Calculated properties

Formula; Symmetry; System; Method; Remark; Result
NiRh12Ir3; P4/mmm; -; r2SCAN meta-GGA; -; "product of resistivity and electron mean free path along the least favourable axis 6.97 ×10⁻¹⁶ Ω m²; current spin polarisation P -21 %"
calcium zirconium oxide Ca2ZrO4; Pbam; Ca(i) defect; HSE06 hybrid DFT; further charges may be stable; "trap level E_t − E_v (1+/2+) 4.71 eV; trap depth E_c − E_t (1+/2+) 0.75 eV; trap level E_t − E_v (0/1+) 5.13 eV; trap depth E_c − E_t (0/1+) 0.34 eV"
La2Ru3; Cmce; -; r2SCAN meta-GGA; -; "average QTAIM charge of La 1.34 e; average QTAIM charge of Ru -0.89 e"
K2NbOF5; I4; -; r2SCAN meta-GGA; -; "K-site V_zz -1.06 ×10²¹ V/m²; asymmetry parameter η of the K EFG tensor 0.55; abs(C_Q) for K 1.54 MHz; position of the highest-frequency peak in the potassium NQR spectrum 0.811 MHz; Nb-site V_zz -9.58 ×10²¹ V/m²; asymmetry parameter η of the Nb EFG tensor 0.00"